r²SCAN+DMFT at 600 K predicts that α-Cu2As2O7 (double counting: following, bands: r2scan, kelvin: 600) has a minimum of the magnetic-ion character at the VBM and at the CBM (DMFT, 0 if gapless or if the gap is set by a wide band) of 49 %.
r²SCAN+rVV10 predicts that AmAuRaSe3 [Cmcm, orthorhombic] has a theoretical electronic band gap of 0.0 eV.
r²SCAN+U gives Cr3Mn3O8 [C2/m, monoclinic] a hole mass 2° off the bc-plane normal of 6.1 mₑ, a hole effective mass at 2° from the c axis of 9.0 mₑ and a mh* (∥ b) of 20 mₑ.
HSE06 gives CdTiGa2 [P4/mmm] a formation enthalpy of -0.2 eV/atom.
r²SCAN gives SnZrMg2O6 [R3, rhombohedral] an in-plane (ab) hole effective mass of 5.8 mₑ and a mh* (∥ c) of 4.6 mₑ.
r²SCAN gives Zn3Cu2Hf [P63/mmc, hexagonal] an ε″ (interband, 3 eV) of 12 and an ε″ (interband, 5 eV) of 9.9.
PBEsol predicts that Al3Co2 [P-3m1, trigonal] has a minimum optical phonon frequency ω_min at the Γ point (imaginary modes negative) of 203.5 cm^-1.
r²SCAN+U predicts that PuRb2F5 [Pnma, orthorhombic] has a mean Bader charge on rubidium atoms of 0.90 e, a mean Bader charge on plutonium atoms of 2.30 e and a mean Bader charge on fluorine atoms of -0.82 e.
HSE06 predicts that AgCu2Ru [F-43m, cubic] has a magnetic moment per atom of 0.5 Bohr magnetons per atom.
r²SCAN gives TiMgSc2C [P4/mmm, tetragonal] a L* (CIELAB colour) of 74, a CIELAB a* of 3, a CIELAB b* of -2 and a CIE 1976 a,b chroma of 3.
r²SCAN predicts that CdSnSe2 [P-4m2, tetragonal] (remark: without LO-TO splitting) has a maximum zone-center phonon frequency (no LO-TO splitting) of 179 cm^-1.
HSE06 gives ZnAg2Pt6 [Fmmm, orthorhombic] (+3.6% equibiaxial strain in (001), other strain components zero) a DOS within ~0.2 eV of EF of 0.553 states/eV per atom, an energy relative to the unstrained structure of 49.91 meV atom⁻¹ and an average in-plane stress (σxx + σyy)/2 (tensile > 0) of 12.86 GPa.
r²SCAN predicts that Zr3BN [Cmcm, orthorhombic] has an ε″ (interband, 3 eV) of 11 and an ε″ (interband, 5 eV) of 9.0.
r²SCAN gives Fe4Pd15Te [P4/mmm] a density of states at the Fermi level of 0.61 per eV per atom.
MACE-MPA-0+D3(BJ) (machine-learned potential) gives Mg2Cd5Te7 [R3m] a minimum optical phonon frequency ω_min at the Γ point (imaginary modes negative) of 14.62 cm^-1.
r²SCAN+rVV10 gives the (102) surface of Ba3Ge2Se2 [Amm2] a surface formation energy of 0.4 J m⁻².
r²SCAN predicts that RuSbP [Pmn21, orthorhombic] has a mh* (∥ c) of 0.57 mₑ, a hole mass along the a-axis of 1.3 mₑ and a mh* (∥ b) of 1.3 mₑ.
r²SCAN predicts that perovskite GaDyO3 (at 300 kelvin) has a cubic-to-harmonic force ratio in percent at classical thermal displacements of 14, a % of heat-carrying phonon scattering from 4ph processes of 6 and a coherences' conductivity κC as a percentage of total lattice thermal conductivity of 7.
r²SCAN with HSE06 band edges gives RhTa on amorphous Al2O3 (remark: a learned potential made the glass; doubtful) a p-type barrier height of 4.36 eV.
PBEsol+DMFT gives FePt3Zn2 [P4/mmm] a largest persistent d-electron local moment in the paramagnet of 2.850 μ_B and a largest instantaneous d-shell magnetic moment of 2.975 μ_B.
PBE0 gives C on O's site next to S on O's site in monoclinic HfO2 [P21/c] (remark: a level of C_O–S_O may be missing) a pair binding energy ((C_O-S_O)^{••} formed from C_O^{••} + S_O^{×}, positive means attraction) of 1.88 eV, a pair binding energy ((C_O-S_O)^{•} formed from C_O^{•} + S_O^{×}, positive means attraction) of 2.04 eV, a pair binding energy ((C_O-S_O)^{×} formed from C_O^{×} + S_O^{×}, positive means attraction) of 2.09 eV and a pair binding energy ((C_O-S_O)′′ formed from C_O′′ + S_O^{×}, positive means attraction) of 0.25 eV.
r²SCAN predicts that Pb2UTeO8 [P21/c] has a frequency of the most intense IR-active phonon of 730 cm^-1, an integrated IR intensity (strongest peak) of 1958 km/mol, a total integrated IR intensity of 11560 km/mol and a max. polar LO freq. of 825 cm^-1.
r²SCAN gives Ba2Pt4InGa3 [P-4m2] a bulk modulus B0 of 91 GPa.
HSE06 gives Ba2MgZn3Ga4 [P-4m2] a DOS within ~0.4 eV of EF of 0.438 states/eV per atom.
RPBE predicts that the (011) Sn5Ag6Dy3 surface [Immm, orthorhombic] has a H adsorption energy (RPBE) of -0.21 eV, a RPBE adsorption energy of OH of -1.37 eV and a difference in adsorption energy (H minus OH) calculated with the RPBE functional of 1.16 eV.
In experiments on SnBaO3 (Pm-3m), the longitudinal speed of sound is 6373 m/s, or 6.373 km/s (ceramic, 95% dense, ultrasonic pulse-echo) and the transverse speed of sound is 3814 m/s, or 3.814 km/s (ceramic, 95% dense, ultrasonic pulse-echo). In experiments on SnBaO3 (cubic, Pm-3m), the Poisson's ratio is 0.22 (ceramic, 298 K, about 95% dense, derived from measured E and G) and the Debye temperature is 522 K (ceramic, from elastic constants, about 95% dense, ultrasonic pulse-echo). rigid-ion Morse (force field) predicts that SnBaO3 [R-3, rhombohedral] has a C44 of 41.66 GPa, a VRH Poisson's ratio of 0.309, a longitudinal acoustic velocity (polycrystalline average) of 5.050 km/s, an isotropic aggregate VS of 2.657 km/s and a Debye temperature from elastic constants of 349.6 K.
r²SCAN+rVV10 predicts that the CuInS2(110)/SiGe(110) interface has a work of separation of 1.97 J m⁻² and a minimum atom–atom separation across the interface of 2.23 Å.
r²SCAN predicts that Sc3CoGa3Ge2 [P-62m] has a volume per atom of 17 Å³/atom.
LDA predicts that AgSc5S8 [F-43m, cubic] has a formation enthalpy of -1.9 eV/atom.
r²SCAN gives RhFe6Si [P4/mmm, tetragonal] a L* (CIELAB colour) of 81, a CIELAB a* of 1, a CIELAB b* of 5 and a CIE 1976 a,b chroma of 5.
r²SCAN + SOC gives K3SiH7 [C2/m, monoclinic] a r²SCAN energy gap with spin-orbit interaction of 2.92 eV.
r²SCAN predicts that AlCo4Sc5 [P4/mmm, tetragonal] has a Drude plasma frequency of 2.98 eV, an rms electron group velocity at EF of 3.47 ×10⁵ m/s, an interconnect figure of merit ρλ of 22.8 ×10⁻¹⁶ Ω m², a lowest Drude plasma frequency of 0.61 eV, a Drude plasma energy (maximum over directions) of 3.63 eV and a product of resistivity and electron mean free path along the most favourable axis of 15.6 ×10⁻¹⁶ Ω m².